First-principles data

Within r²SCAN+rVV10, La4AlSbN (Cmcm) is found to have a net magnetic moment of 0.09 μB per atom.

CaLaPd2Al4 (Amm2) was studied in r²SCAN, where its bulk modulus equals 70 GPa.

Within PBEsol, ordered Nb4Mo0.5W0.5 (P-1) is found to have a longitudinal speed of sound in a polycrystal of 5.114 km/s, a transverse speed of sound in a polycrystal of 2.106 km/s and an elastic Debye temperature of 275.8 K.

Within r²SCAN, Zr2CrCo3 (R-3m) is found to have a width of hyperbolic range of 0.00 eV and a mean interband ε2 from 800 to 2500 nm of 48.

LaPdPtIn (R3m) was studied in r²SCAN, where its interband ε2 (0.5 eV) equals 73, its interband ε2 (0.75 eV) equals 42, its interband ε2 (1 eV) equals 25, its interband ε2 (1.25 eV) equals 18, its interband ε2 (1.5 eV) equals 12 and its interband ε2 (2 eV) equals 8.7.

ordered Ba0.5Sr0.25Ca0.25O (P2/m) was studied in PET-MAD-S 1.6+D3(BJ) (machine-learned potential), where its lowest optical phonon at the zone centre (negative if imaginary) equals 68.01 cm⁻¹.

Rb2GeW3O12 (C2) was studied in r²SCAN, where its formation energy equals -2.29 eV per atom.

Zr0.8Nb0.2O2.1 in contact with GaN was studied in dielectric-dependent PBE0 (remark: a learned potential made the glass), where its calculated insulator gap equals 5.271 eV.

Within r²SCAN+D3(BJ), indium gallium zinc oxide (R3m) (ε_[11-20] = -4.5%, uniaxial) is found to have a lowest optical phonon at the zone centre (negative if imaginary) of 83.95 cm⁻¹, a mean electronic relative permittivity of 4.048 and a long-wavelength refractive index (mean over directions) of 2.012. Experimentally, unstrained InGaZnO4 (phase not stated) has an electronic permittivity of 3.6.

Ca4Cu3Zn2As5 (P63/mmc) was studied in HSE06, where its calculated least direct gap equals 0.60 eV, its calculated band gap with spin-orbit coupling equals 0.54 eV and its calculated least direct gap with spin-orbit coupling equals 0.54 eV.

CaSn2N2 (R-3m) (absolute temperature 600 K) was studied in r²SCAN+rVV10, where its median free path (heat carriers) equals 17 nm, its median speed (heat carriers) equals 2.6 km/s and its median lifetime (heat carriers) equals 5.3 ps.

Within r²SCAN with HSE06 band edges, substitutional zirconium on the dysprosium site in Dy3CuGeSe7 (P63) (at the chemical potential limit most favorable to the defect) (remark: further charges may be stable) is found to have a formation energy with Fermi level at valence band top (charge +1) of -0.20 eV and a formation energy with Fermi level at valence band top (charge 0) of 1.42 eV.

amorphous Ni–B (74 at.% Ni and 26 at.% B) was studied in r²SCAN (remark: a learned potential made the glass), where its density equals 8.241 g/cm³, its mean coordination equals 11.743, its mean bond length equals 2.346 Å and its formation energy equals -0.122 eV/atom.

ordered In0.25Al0.75S (P63mc) was studied in r²SCAN+D3(BJ), where its density equals 2.966 g/cm³, its mean distance to the nearest neighbour equals 2.360 Å, its lattice constant a equals 3.625 Å, its lattice constant c equals 31.88 Å and its mean distance from the S site to its 3 nearest neighbours equals 2.360 Å.

Within r²SCAN, CuCoCr4S8 (F-43m) is found to have an electrons per atom (filled shells, Cu 3d) of 9.6, a band centre from the Fermi level (filled shells, Cu 3d) of -2.00 eV, an electrons per atom (filled shells, Co 3d) of 7.4, a band centre from the Fermi level (filled shells, Co 3d) of -2.61 eV, an electrons per atom (filled shells, Cr 3d) of 4.7 and a band centre from the Fermi level (filled shells, Cr 3d) of -2.22 eV.

AgAuSn (R-3m) was studied in PET-OMAD-S (machine-learned potential), where its lowest optical phonon at the zone centre (negative if imaginary) equals 34.62 cm⁻¹.

A neutral vacancy on the titanium sublattice in TiTaGe (I4/mmm) (calculated in a cell of 30 atoms) was studied in r²SCAN, where its density of states within about 0.4 eV of the Fermi level equals 0.654 states/eV per atom.

Within r²SCAN+rVV10, amorphous B0.118C0.882:H (15 at.% H, mass density 2.943 g cm⁻³) (remark: a learned potential made the glass; the glass is under strong stress) is found to have a Cahill-Pohl minimum thermal conductivity at 300 K of 1.9 W/(m K), a Cahill-Pohl minimum thermal conductivity at high temperature of 5.8 W/(m K), a longitudinal speed of sound of 15.3 km/s and a transverse speed of sound of 9.20 km/s.

Within r²SCAN+U, Cr2MoF8 (C2/m) is found to have a mean Bader charge (Cr) of 1.87 e, a mean Bader charge (Mo) of 2.22 e and a mean Bader charge (F) of -0.75 e.

V2Pd3Pt4 (C2/m) was studied in r²SCAN, where its largest spin moment within a sphere equals 1.35 μB.

Ti4Cu2Ga5 (P2/m) was studied in r²SCAN, where its electrons per atom (filled shells, Ga 4p) equals 2.4 and its band centre from the Fermi level (filled shells, Ga 4p) equals -3.34 eV.

Within r²SCAN, a B2 RhGa(110) slab (Pm-3m) (4.2-Å-thick slab) is found to have a work function of 4.83 eV.

Within MACE-MPA-0 (machine-learned potential), Y6Cu4AgAu (I4/mmm) is found to have a formation energy of -0.36 eV per atom.

RhAsTe (P213) was studied in HSE06+SOC, where its undoped Seebeck coefficient with scattering by density of states (600 K) equals 742 μV/K and its undoped Seebeck coefficient with scattering by density of states (900 K) equals 463 μV/K.

Within r²SCAN, Y2Ru4Ge3P (P4mm) is found to have a field gradient Vzz (P) of 3.02 ×10²¹ V/m² and a field gradient's asymmetry (P) of 0.00.

a palladium(II) selenate(110) slab (C2/c) (terminated by half a plane of Pd, with 2 O beneath) was studied in r²SCAN, where its empty surface states below conduction bottom equals 0.57 eV and its tensile surface stress averaged over directions equals 0.1 N/m.

Tl2MoCl2F4 (C2/m) was studied in r²SCAN+U, where its field gradient Vzz (Cl) equals 10.6 ×10²¹ V/m², its field gradient's asymmetry (Cl) equals 0.12, its quadrupole coupling size (Cl) equals 21.0 MHz, its highest NQR line (Cl) equals 10.5 MHz, its field gradient Vzz (F) equals 7.51 ×10²¹ V/m² and its field gradient's asymmetry (F) equals 0.70.

Within r²SCAN, alpha-trigermanium tetranitride (absolute temperature 600 K) is found to have a lattice thermal conductivity within one 100 nm grain (a) of 7.2 W/(m K), a lattice thermal conductivity within one 100 nm grain (b) of 7.2 W/(m K) and a lattice thermal conductivity within one 100 nm grain (c) of 14 W/(m K).

Zn0.25Mg0.75S0.9375Se0.0625/Ge on Ge(110) was studied in HSE06+SOC (remark: this method failed a lab check: barrier for electrons), where its electron barrier from the first layer into the second equals -0.332 eV.

Neutral ruthenium on the aluminum site (next to 5 Al, 8 Ru and 1 W) in WRu5Al4 (P4/mmm) (calculated in a cell of 40 atoms) was studied in r²SCAN, where its density of states within about 0.4 eV of the Fermi level equals 0.642 states/eV per atom.

Within r²SCAN+rVV10, In6Ga3Br14 (P3) is found to have a nearest neighbours (Ga–Br) of 2.33 Å and a nearest neighbours (In–Br) of 3.10 Å.

HfNb2Ni6Ga3 (Immm) was studied in HSE06, where its density of states within about 0.4 eV of the Fermi level equals 0.443 states/eV per atom.